DFT results

DFT-r2SCAN run on rhombohedral SnGeTe2 in R3m, no. 160 finished: cell volume V (hexagonal axes) = 365.9 Å³, number of formula units Z = 3
optPBE-vdW run on NbRe2Se2Te4 in P3m1 finished: unit cell volume (9 atoms) = 235.8 Å³
DFT-PBE run on NaAlF4 in Cmcm finished: volume of the conventional unit cell = 299.0 Å³, number of formula units Z = 4
DFT-r2SCAN run on tetragonal K2CdSiSe4 in I-42m, no. 121 finished: conventional cell volume = 438.1 Å³, number of formula units Z = 2
DFT-r2SCAN run on SrBi7Ti6O24 in P1 finished: unit cell volume = 489.4 Å³, number of atoms in the cell = 38
MACE-MPA-0+D3(BJ) (machine-learned potential) run on monoclinic In2GaAlO6 in Cm, no. 8 finished: cell volume = 236.2 Å³, number of formula units Z = 2
HSE06+D3 run on NaLiCdSnS4 in P2/c finished: unit-cell volume (32 atoms) = 600.3 Å³, volume per atom = 18.76 Å³
DFT-PBEsol run on rhombohedral PtCoPd6 in R-3m, no. 166 finished: conventional cell volume (hexagonal axes) = 344.6 Å³, number of atoms in the cell = 24
DFT-PBE run on orthorhombic KRb3Ni2O4 in Amm2, no. 38 finished: cell volume V = 460.8 Å³, number of atoms in the cell = 20, volume per atom = 23.04 Å³
DFT-PBEsol run on trigonal AlBPSb in P3m1, no. 156 finished: unit cell volume (4 atoms) = 77.35 Å³
DFT-r2SCAN run on ScTi5N4 in Pmmm finished: volume of the conventional unit cell = 118.4 Å³, number of atoms in the cell = 10, volume per atom = 11.84 Å³
rVV10 run on monoclinic C6H6BrNO in P21, no. 4 finished: cell volume V = 313.3 Å³, number of formula units Z = 2
DFT-r2SCAN run on hexagonal tungsten mononitride in P-6m2, no. 187 finished: unit cell volume = 20.50 Å³, number of formula units Z = 1
PET-OMAD-S+D3(BJ) (machine-learned potential) run on trigonal ordered MoSe0.5Te1.5 in P3m1, no. 156 finished: cell volume V (6 atoms) = 130.5 Å³
vdW-DF-C09 run on monoclinic LuVS6 in Pm, no. 6 finished: unit cell volume = 150.7 Å³, number of atoms in the cell = 8, volume per atom = 18.84 Å³
PBE+D3(BJ) run on monoclinic HfTi2ZrS8 in P2/m, no. 10 finished: cell volume (12 atoms) = 238.7 Å³
rev-vdW-DF2 run on SnMgO2 in Cm finished: cell volume V (16 atoms) = 222.4 Å³, volume per atom = 13.90 Å³
DFT-PBEsol run on tetragonal InMg in P4/mmm, no. 123 finished: unit cell volume = 44.97 Å³, number of atoms in the cell = 2, volume per atom = 22.48 Å³
DFT-r2SCAN run on La3SbS3 in Cc finished: unit-cell volume = 741.4 Å³, number of atoms in the cell = 28
MACE-MPA-0 (machine-learned potential) run on orthorhombic GaBPSb in Pmm2, no. 25 finished: cell volume V (4 atoms) = 75.41 Å³
r2SCAN+rVV10 run on tetragonal CuMg2InS4 in I-42m, no. 121 finished: unit-cell volume (Z = 2) = 347.4 Å³
LAK run on tetragonal TaAlW6 in P4/mmm, no. 123 finished: conventional cell volume (8 atoms) = 130.5 Å³
r2SCAN+rVV10 run on orthorhombic SrSmInSeS3 in Pnma, no. 62 finished: unit-cell volume (Z = 4) = 670.6 Å³, volume per atom = 23.95 Å³
r2SCAN+D3(BJ) run on AgNCO in P21/m finished: volume of the unit cell = 112.7 Å³, number of formula units Z = 2, volume per atom = 14.09 Å³